First-principles data

Crystal & Symmetry & Functional & Result \\
\hline
RbSrCl2Br & P4/mbm, tetragonal & DFT (PBEsol) & unit cell volume 343.9 Å³; number of formula units Z 2 \\
tetragonal TaNb$_5$Co$_4$Cu$_2$ & I4/mmm & DFT (PBEsol) & unit cell volume 334.0 Å³; number of formula units Z 2; volume per atom 13.92 Å³ \\
L12 Ni$_3$Ge & Pm-3m & PET-OMat-S (machine-learned potential) & unit cell volume (Z = 1) 45.44 Å³ \\
ReSbO6 & R-3 & r2SCAN+rVV10 & unit cell volume (hexagonal axes) 283.7 Å³; number of atoms in the cell 24 \\
rhombohedral CdSnAsSb & R3m & DFT (PBEsol) & unit cell volume (hexagonal axes) 371.1 Å³; number of atoms in the cell 12 \\
trigonal tungsten sulfoselenide & P-3m1 & r2SCAN+rVV10 & unit cell volume (12 atoms) 232.3 Å³ \\
monoclinic Bi$_2$MoO$_6$ & P2$_1$/c & DFT (PBEsol) & unit cell volume (144 atoms) 2136 Å³ \\
trigonal Cd$_6$Zn$_2$SSe$_7$ & P3m1 & MACE-MPA-0 (machine-learned potential) & unit cell volume (16 atoms) 448.7 Å³ \\
Cd3ZnS3Se & Imm2 & r2SCAN meta-GGA & unit cell volume 787.9 Å³; number of atoms in the cell 32; volume per atom 24.62 Å³ \\
monoclinic K$_2$BaCd$_2$O$_4$ & C2/m & HSE06 hybrid DFT & unit cell volume 361.5 Å³; number of atoms in the cell 18 \\
tetragonal Cd$_2$MgS$_2$Te & I-4m2 & HSE06 hybrid DFT & unit cell volume (12 atoms) 328.8 Å³ \\
cubic LiMgNiIn & F-43m & r2SCAN meta-GGA & unit cell volume 248.8 Å³; number of atoms in the cell 16 \\
tetragonal carbon ditelluride & P4$_2$/mnm & PBEsol+D3(BJ) & unit cell volume (6 atoms) 168.1 Å³; volume per atom 28.02 Å³ \\
trigonal silicon phosphide & P-3c1 & r2SCAN+rVV10 & unit cell volume (56 atoms) 1194 Å³ \\
monoclinic CaSnI$_4$ & C2/m & HSE06 hybrid DFT & unit cell volume (12 atoms) 551.9 Å³; volume per atom 45.99 Å³ \\
tetragonal Na$_8$Te$_3$F$_2$ & I-4m2 & r2SCAN meta-GGA & unit cell volume (26 atoms) 592.8 Å³ \\